orthorhombic AsNa<sub>3</sub>OS<sub>3</sub> (space group No. 36) by r²SCAN -> hole mass (along b) 3.9 m_e, hole mass (along a) 5.7 m_e, hole mass (along c) 15 m_e
Tl3PaPu3S8 (space group R-3m) by r2SCAN+rVV10 -> hole mass (in the ab plane) 8.3 m_e
Na5TlSn3 (space group P21/c) by r²SCAN -> hole mass (along b) 0.44 m_e, hole mass (at 5° from c) 0.49 m_e, hole mass (at 5° from the normal to the bc plane) 1.9 m_e
CsAgAlF6 (space group Pnma) by r²SCAN -> hole mass (along c) 11 m_e, hole mass (along b) 14 m_e
tetragonal potassium silver oxide (KAgO) (space group No. 139) by r²SCAN -> hole mass (in the ab plane) 14 m_e, hole mass (along c) 1.9 m_e
orthorhombic MoO<sub>2</sub>Cl<sub>2</sub>·H<sub>2</sub>O (space group No. 31) by r2SCAN+rVV10 -> hole mass (along c) 3.4 m_e, hole mass (along a) 3.5 m_e, hole mass (along b) 6.3 m_e
monoclinic O<sub>9</sub>SbV<sub>3</sub> (space group No. 9) by r²SCAN -> hole mass (at 6° from c) 5.1 m_e, hole mass (along b) 11 m_e, hole mass (at 6° from the normal to the bc plane) 16 m_e
trigonal Ag<sub>3</sub>Br<sub>2</sub>Cl (space group No. 156) by r2SCAN+rVV10 -> hole mass (in the ab plane) 1.1 m_e, hole mass (along c) 3.3 m_e
monoclinic O<sub>6</sub>TeY<sub>2</sub> (space group No. 14) by r²SCAN -> hole mass (at 19° from [101]) 4.5 m_e, hole mass (along b) 5.2 m_e, hole mass (at 14° from [10−1]) 19 m_e
trigonal thallium chromium vanadium chloride (TlCrVCl<sub>6</sub>) (space group No. 163) by r2SCAN+U+rVV10 -> hole mass (in the ab plane) 13 m_e, hole mass (along c) 3.5 m_e
orthorhombic EuO<sub>3</sub>Sc by r²SCAN -> hole mass (along c) 2.8 m_e, hole mass (along a) 3.6 m_e, hole mass (along b) 12 m_e
Ag2HgSnSe2S2 (space group C2) by r2SCAN+rVV10 -> hole mass (at 32° from the normal to the bc plane) 0.77 m_e, hole mass (along b) 0.93 m_e, hole mass (at 32° from c) 1.0 m_e
Na3In3TeS8 (space group R-3m) by r²SCAN -> hole mass (in the ab plane) 0.90 m_e, hole mass (along c) 6.5 m_e
monoclinic lithium strontium neptunium selenide (Li<sub>2</sub>SrNpSe<sub>4</sub>) (space group No. 10) by r²SCAN -> hole mass (along b) 0.74 m_e, hole mass (at 2° from [101]) 1.5 m_e, hole mass (at 2° from [10−1]) 26 m_e
LaSiP3 (space group P21/c) by r²SCAN -> hole mass (at 40° from c) 0.31 m_e, hole mass (at 40° from the normal to the bc plane) 1.9 m_e, hole mass (along b) 7.8 m_e
orthorhombic ClI<sub>3</sub>Ti<sub>2</sub> (space group No. 31) by r2SCAN+U+rVV10 -> hole mass (along a) 5.4 m_e, hole mass (along b) 8.9 m_e
triclinic BaGa<sub>2</sub>GeSe<sub>6</sub> (space group No. 1) by r2SCAN+rVV10 -> hole mass (at 22° from the normal to the ac plane) 0.53 m_e, hole mass (at 17° from [1−11]) 1.7 m_e, hole mass (at 13° from [10−1]) 2.7 m_e
wurtzite-stannite CdCu<sub>2</sub>GeS<sub>4</sub> by r²SCAN -> hole mass (along a) 0.54 m_e, hole mass (along c) 1.8 m_e, hole mass (along b) 1.9 m_e
triclinic C<sub>2</sub>H<sub>12</sub>N<sub>2</sub>O<sub>16</sub>S<sub>3</sub>U<sub>2</sub> (space group No. 1) by r2SCAN+rVV10 -> hole mass (at 17° from c) 28 m_e
PuS2Cl2 (space group C2/m) by r2SCAN+rVV10 -> hole mass (at 3° from [101]) 2.3 m_e, hole mass (along b) 35 m_e, hole mass (along [10−1]) 39 m_e
monoclinic rubidium cerium terbium selenide (Rb<sub>2</sub>CeTbSe<sub>4</sub>) (space group No. 10) by r2SCAN+rVV10 -> hole mass (along b) 26 m_e
rhombohedral B<sub>2</sub>CaO<sub>6</sub>Zr (space group No. 148) by r²SCAN -> hole mass (in the ab plane) 1.8 m_e, hole mass (along c) 5.7 m_e
LiC4PN4F2 (space group Pbcm) by r²SCAN -> hole mass (along b) 6.4 m_e, hole mass (along c) 31 m_e
Gd2SiCl2 (space group P-3m1) by r2SCAN+rVV10 -> hole mass (in the ab plane) 0.90 m_e, hole mass (along c) 25 m_e
trigonal MgO<sub>8</sub>Si<sub>2</sub>Sr<sub>3</sub> (space group No. 164) by r²SCAN -> hole mass (in the ab plane) 5.7 m_e, hole mass (along c) 2.5 m_e
orthorhombic cesium gold hydride (Cs<sub>3</sub>AuH<sub>4</sub>) (space group No. 44) by r2SCAN+rVV10 -> hole mass (along c) 1.2 m_e, hole mass (along a) 1.3 m_e, hole mass (along b) 1.5 m_e
orthorhombic barium copper scandium selenide (BaCuScSe<sub>3</sub>) (space group No. 63) by r²SCAN -> hole mass (along a) 0.32 m_e, hole mass (along c) 0.94 m_e, hole mass (along b) 1.6 m_e
Bi2CoO5 (space group C2/c) by r2SCAN+U -> hole mass (at 9° from the normal to the bc plane) 0.61 m_e, hole mass (along b) 13 m_e, hole mass (at 9° from c) 24 m_e
orthorhombic Na<sub>2</sub>CaMgBi<sub>2</sub> intermetallic (space group No. 26) by r2SCAN+rVV10 -> hole mass (along c) 0.12 m_e, hole mass (along b) 0.73 m_e, hole mass (along a) 1.5 m_e
monoclinic rubidium lanthanum cerium oxide (Rb<sub>2</sub>La<sub>2</sub>CeO<sub>6</sub>) (space group No. 12) by r²SCAN -> hole mass (at 14° from a) 2.0 m_e, hole mass (along b) 5.2 m_e, hole mass (at 14° from the normal to the ab plane) 14 m_e
serpentine Co<sub>3</sub>H<sub>4</sub>O<sub>9</sub>Si<sub>2</sub> (space group No. 157) by r2SCAN+U+rVV10 -> hole mass (in the ab plane) 4.4 m_e
monoclinic BrCs<sub>3</sub>HI (space group No. 11) by r2SCAN+rVV10 -> hole mass (along b) 2.0 m_e, hole mass (at 6° from the normal to the ab plane) 48 m_e